First-principles data

At the r²SCAN+rVV10 with HSE06 band edges level, an arsenic dopant on a germanium site in low-temperature GeS2 [Fdd2, #43] (8a site (0, 0, 0), most favorable growth conditions for the defect) shows an E_form at the VBM (q = +1) of -0.67 eV, an E_form at the VBM (q = 0) of 0.93 eV and an E_form at the VBM (q = -1) of 2.91 eV.

According to r²SCAN with HSE06 band edges, the selenium vacancy in tetragonal Be4SeTe3 [P-4m2, #115] (at the allowed chemical potentials that minimize its formation energy) has an E_form at the VBM (q = -4) of 13.68 eV.

At the r²SCAN with HSE06 band edges level, Al on Zr's site in MgZrN2 [R-3m] (in the growth that favours it most) shows an E_form at the VBM (q = +1) of 3.09 eV, an E_form at the VBM (q = 0) of 2.89 eV and an E_form at the VBM (q = -1) of 2.90 eV.

At the r²SCAN with HSE06 band edges level, a magnesium dopant on a gallium site in langasite-type Ga5La3O14Sn (defect at 3f (0.76, 0, 0.5), synthesis conditions under which it forms most readily) (remark: By its imaginary polar vibration the perfect crystal would distort at 0 K, and these numbers are for the undistorted form) shows an E_form at the VBM (q = +1) of 1.61 eV, an E_form at the VBM (q = 0) of 2.41 eV and an E_form at the VBM (q = -1) of 3.52 eV.

At the r²SCAN+rVV10 with HSE06 band edges level, a boron dopant on a carbon site in trigonal CF2Sc2 [P-3m1, #164] (at the allowed chemical potentials that minimize its formation energy) shows an E_form at the VBM (q = +1) of 0.89 eV, an E_form at the VBM (q = 0) of 1.42 eV and an E_form at the VBM (q = -1) of 2.51 eV.

According to r²SCAN+rVV10 with HSE06 band edges, the selenium vacancy in hexagonal Se4Te2W3 [P-6m2, #187] (Wyckoff site 2g, x = 0, y = 0, z = 0.25, growth conditions minimizing the defect's E_form) (remark: further charges may be stable) has an E_form at the VBM (q = 0) of 2.66 eV, an E_form at the VBM (q = -1) of 3.48 eV and an E_form at the VBM (q = -2) of 4.53 eV.

According to r²SCAN with HSE06 band edges, O vacancy in hexagonal La2O3 [P-3m1] (site 2d at 1/3 2/3 0.65, in the growth that favours it most) (remark: further charges may be stable) has an E_form at the VBM (q = +2) of -7.43 eV, an E_form at the VBM (q = +1) of -3.71 eV and an E_form at the VBM (q = 0) of 0.76 eV.

At the r²SCAN with HSE06 band edges level, the lanthanum vacancy in monoclinic La3NOS2 [C2/m, #12] (Wyckoff position 4i (0.2, 0, 0.67), at the chemical potential limit that most favours the defect) shows an E_form at the VBM (q = +3) of 2.98 eV, an E_form at the VBM (q = +2) of 3.56 eV, an E_form at the VBM (q = +1) of 4.45 eV, an E_form at the VBM (q = 0) of 5.57 eV, an E_form at the VBM (q = -2) of 8.49 eV and an E_form at the VBM (q = -3) of 9.88 eV.

According to r²SCAN with HSE06 band edges, a phosphorus dopant on a silicon site in cubic perovskite O3SiSr (at the allowed chemical potentials that minimize its formation energy) has an E_form at the VBM (q = +1) of 0.07 eV, an E_form at the VBM (q = 0) of 3.89 eV and an E_form at the VBM (q = -1) of 7.50 eV.

At the r²SCAN with HSE06 band edges level, a barium dopant on a cesium site in orthorhombic Cs4H10Mg3 [Cmce, #64] (Wyckoff position 8f (0, 0.05, 0.36), chemical potentials set by the host's decomposition products) (remark: further charges may be stable) shows an E_form at the VBM (q = +1) of -2.56 eV.

According to r²SCAN+rVV10 with HSE06 band edges, an iron dopant on a magnesium site in orthorhombic Hg2MgS3 [Cmc2_1, #36] (at the allowed chemical potentials that minimize its formation energy) (remark: further charges may be stable) has an E_form at the VBM (q = +3) of -0.23 eV, an E_form at the VBM (q = +2) of -0.33 eV, an E_form at the VBM (q = +1) of -1.02 eV, an E_form at the VBM (q = 0) of 0.24 eV and an E_form at the VBM (q = -1) of 2.49 eV.

According to r²SCAN with HSE06 band edges, Zn on Ga's site in hexagonal Ga2S3 [P61] (site 6a at 0.01 0.33 0, in the growth that favours it most) (remark: further charges may be stable) has an E_form at the VBM (q = 0) of 0.97 eV and an E_form at the VBM (q = -1) of 1.76 eV.

According to r²SCAN with HSE06 band edges, the oxygen self-interstitial in yavapaiite-type BaGeO8P2 [C2/m, #12] (at the allowed chemical potentials that minimize its formation energy) (remark: further charges may be stable) has an E_form at the VBM (q = +2) of 2.56 eV, an E_form at the VBM (q = +1) of 1.72 eV, an E_form at the VBM (q = 0) of 3.19 eV, an E_form at the VBM (q = -1) of 6.65 eV and an E_form at the VBM (q = -2) of 9.94 eV.

At the r²SCAN+rVV10 with HSE06 band edges level, antisite selenium on the zinc sublattice in monoclinic Se2TeZn3 [Cc, #9] (4a site (0.03, 0.41, 0.02), most favorable growth conditions for the defect) shows an E_form at the VBM (q = +2) of 2.03 eV, an E_form at the VBM (q = +1) of 2.12 eV, an E_form at the VBM (q = 0) of 2.72 eV, an E_form at the VBM (q = -1) of 4.19 eV and an E_form at the VBM (q = -2) of 5.79 eV.

At the r²SCAN with HSE06 band edges level, a fluorine dopant on a sulfur site in monoclinic Cu2S4SiZn [Pc, #7] (2a site (0.62, 0.14, 0.99), most favorable growth conditions for the defect) shows an E_form at the VBM (q = +1) of 0.35 eV, an E_form at the VBM (q = 0) of 2.92 eV, an E_form at the VBM (q = -1) of 4.20 eV, an E_form at the VBM (q = -2) of 7.64 eV and an E_form at the VBM (q = -3) of 10.67 eV.

At the r²SCAN with HSE06 band edges level, antisite sulfur on the oxygen sublattice in tetragonal AgLaOS [P4/nmm, #129] (at the allowed chemical potentials that minimize its formation energy) (remark: further charges may be stable; The perfect crystal gains by a distortion that a defect or a carrier set off in another calculation, so it is probably unstable at 0 K, and these numbers are for the undistorted form) shows an E_form at the VBM (q = +2) of 1.34 eV and an E_form at the VBM (q = 0) of 2.07 eV.

At the r²SCAN with HSE06 band edges level, F on O's site in Rh2O3 [Pbcn] (site 4c at 0 0.55 0.25, in the growth that favours it most) shows an E_form at the VBM (q = +1) of -0.24 eV and an E_form at the VBM (q = 0) of 2.24 eV.

According to r²SCAN+rVV10 with HSE06 band edges, a hydrogen interstitial defect in monoclinic InSiTe3 [C2/m, #12] (at the allowed chemical potentials that minimize its formation energy) (remark: further charges may be stable) has an E_form at the VBM (q = +1) of 0.85 eV and an E_form at the VBM (q = -1) of 2.82 eV.

At the r²SCAN+rVV10 with HSE06 band edges level, antisite tellurium on the selenium sublattice in monoclinic SeTe2Zn3 [Cc, #9] (at the allowed chemical potentials that minimize its formation energy) shows an E_form at the VBM (q = 0) of 0.03 eV.

According to r²SCAN+rVV10 with HSE06 band edges, the sulfur vacancy in cubic Ag3S4Ta [P-43m, #215] (at the allowed chemical potentials that minimize its formation energy) has an E_form at the VBM (q = +1) of 2.54 eV, an E_form at the VBM (q = 0) of 2.11 eV, an E_form at the VBM (q = -1) of 4.67 eV and an E_form at the VBM (q = -2) of 7.91 eV.

According to r²SCAN with HSE06 band edges, the oxygen vacancy in rhombohedral B2BaO6Zr [R-3, #148] (at the allowed chemical potentials that minimize its formation energy) (remark: further charges may be stable) has an E_form at the VBM (q = +2) of -4.63 eV, an E_form at the VBM (q = +1) of -1.27 eV, an E_form at the VBM (q = 0) of 2.02 eV, an E_form at the VBM (q = -1) of 7.22 eV and an E_form at the VBM (q = -2) of 12.95 eV.

According to r²SCAN with HSE06 band edges, a manganese dopant on a cadmium site in orthorhombic BeCdS2 [Pna2_1, #33] (at the allowed chemical potentials that minimize its formation energy) (remark: further charges may be stable) has an E_form at the VBM (q = -1) of 3.77 eV.

According to r²SCAN with HSE06 band edges, Mg vacancy in Mg2C [Fm-3m] (in the growth that favours it most) has an E_form at the VBM (q = -2) of 3.06 eV.

At the r²SCAN with HSE06 band edges level, a fluorine dopant on a selenium site in stannite CdCu2Se4Sn (at the allowed chemical potentials that minimize its formation energy) (remark: further charges may be stable) shows an E_form at the VBM (q = +1) of 0.73 eV and an E_form at the VBM (q = -1) of 2.12 eV.